* amorphous TeO2, Mo on Te's site, mean over sites, Fermi level at the valence band's top, against bcc Mo and trigonal Te: r²SCAN (remark: the same calculation in HSE06 failed its lab check; a learned potential made the glass) formation energy (charge +2) -5.97 eV, formation energy (charge +1) -4.09 eV, formation energy (charge 0) -2.35 eV, formation energy (charge -1) -0.02 eV
* a-InGaZnO (atomic ratio In:Ga:Zn:O = 14.3:14.3:14.3:57.1), N$_{i}$ center, averaged over sites, E$_F$ = E$_{VBM}$, relative to N$_2$ molecules: HSE06 (remark: this method failed its lab check; a learned potential made the glass) formation energy (charge +1) 1.32 eV, formation energy (charge 0) 3.27 eV, formation energy (charge -1) 5.68 eV, formation energy (charge -2) 9.39 eV, formation energy (charge -3) 12.17 eV
* non-crystalline Si$_{36.36}$N$_{18.18}$O$_{45.45}$ (at.%), O-on-N antisite defect (ON), site-averaged, E$_F$ − E$_{VBM}$ = 0, reservoirs: O$_2$ molecules and N$_2$ molecules: HSE06 (remark: this method failed its lab check in oxides; a learned potential made the glass; HSE06 spreads holes too much in silica; a lower structure may be missing) formation energy (charge +1) -4.23 eV, formation energy (charge 0) -1.20 eV
* non-crystalline Al$_{50}$N$_{50}$ (at.%), interstitial F ($\mathrm{F_{i}}$), average over sites, Fermi level at the valence band maximum, referenced to the F$_2$ molecule: HSE06 (remark: this method failed its lab check in oxides; a learned potential made the glass) formation energy (charge -1) -1.87 eV
* non-crystalline Al$_{40}$O$_{60}$ (at.%), S replacing O (SO), site-averaged, E$_F$ at the VBM, relative to orthorhombic S$_8$ and O$_2$ molecules: r²SCAN (remark: the same calculation in HSE06 failed its lab check; a learned potential made the glass) formation energy (charge +2) 2.92 eV, formation energy (charge +1) 3.86 eV, formation energy (charge 0) 4.43 eV, formation energy (charge -1) 8.96 eV
* non-crystalline N$_{57.14}$Si$_{42.86}$, interstitial Ti ($\mathrm{Ti_{i}}$), average over sites, Fermi level at the valence band maximum, chemical potential of Ti set to ω-phase titanium: r²SCAN (remark: the same calculation in HSE06 failed its lab check in oxides; a learned potential made the glass) formation energy (charge +3) -2.67 eV, formation energy (charge +2) -2.30 eV, formation energy (charge +1) -0.82 eV, formation energy (charge 0) 0.89 eV
* non-crystalline Al$_{28.57}$Mg$_{14.29}$O$_{57.14}$ (at.%), Ge replacing Al (GeAl), site average at E$_F$ = E$_v$, reservoirs: elemental Ge and fcc Al metal: r²SCAN (remark: the same calculation in HSE06 failed its lab check; a learned potential made the glass) formation energy (charge +1) 2.38 eV, formation energy (charge 0) 5.47 eV, formation energy (charge -1) 7.75 eV
* non-crystalline Si$_{40}$N$_{40}$O$_{20}$ (at.%), Bi replacing Si (BiSi), average over sites, Fermi level at the valence band maximum, referenced to rhombohedral Bi and to Si: r²SCAN (remark: the same calculation in HSE06 failed its lab check in oxides; a learned potential made the glass) formation energy (charge +1) 5.92 eV, formation energy (charge 0) 6.45 eV, formation energy (charge -1) 6.98 eV, formation energy (charge -2) 10.35 eV
* non-crystalline Al$_{25}$Si$_{12.5}$O$_{62.5}$ (at.%), W replacing Al (WAl), average over sites, Fermi level at the valence band maximum, μ_W from bcc W and μ_Al from fcc Al: r²SCAN (remark: the same calculation in HSE06 failed its lab check; a learned potential made the glass) formation energy (charge +2) 1.57 eV, formation energy (charge +1) 3.29 eV, formation energy (charge 0) 6.14 eV, formation energy (charge -1) 9.74 eV
* rock-salt RbCl, neutral Cl vacancy (VCl), neutral charge state, unpaired electrons: 1: CCSD(T) embedded in RPA+ (remark: this method missed its lab check) formation energy (against half a free Cl2 molecule) 4.97 eV
* non-crystalline Hf$_{16.67}$Si$_{16.67}$O$_{66.67}$ (at.%), Lu replacing Hf (LuHf), site average, E$_F$ = 0 at the VBM, chemical potentials from bulk hcp Lu and hcp Hf: r²SCAN (remark: the same calculation in HSE06 failed its lab check; a learned potential made the glass) formation energy (charge 0) 2.26 eV, formation energy (charge -1) 2.75 eV
* non-crystalline Ga$_{40}$O$_{60}$ (at.%), F replacing O (FO), site-averaged, E$_F$ − E$_{VBM}$ = 0, reservoirs: F$_2$ molecules and O$_2$ molecules: r²SCAN (remark: the same calculation in HSE06 failed its lab check; a learned potential made the glass; only 2 of 6 sites gave a value) formation energy (charge 0) 1.22 eV
* amorphous HfO2, interstitial Fe, mean over sites, Fermi level at the valence band's top, against bcc Fe: r²SCAN (remark: the same calculation in HSE06 failed its lab check; a learned potential made the glass) formation energy (charge +4) -5.18 eV, formation energy (charge +3) -5.09 eV, formation energy (charge +2) -3.67 eV, formation energy (charge +1) -0.75 eV, formation energy (charge 0) 3.00 eV
* non-crystalline Al$_{42.86}$N$_{14.29}$O$_{42.86}$ (at.%), Eu replacing Al (EuAl), mean over sites, Fermi level at the valence band's top, against distorted bcc Eu and fcc Al: r²SCAN (remark: the same calculation in HSE06 failed its lab check in oxides; a learned potential made the glass) formation energy (charge +1) 1.65 eV, formation energy (charge 0) 1.95 eV, formation energy (charge -1) 4.20 eV
* non-crystalline Si$_{33.33}$O$_{66.67}$ (at.%), Mg replacing Si (MgSi), site-averaged, E$_F$ at VBM, referenced to hcp Mg and elemental Si: r²SCAN (remark: the same calculation in HSE06 failed its lab check; a learned potential made the glass) formation energy (charge 0) 5.94 eV, formation energy (charge -1) 7.82 eV, formation energy (charge -2) 10.86 eV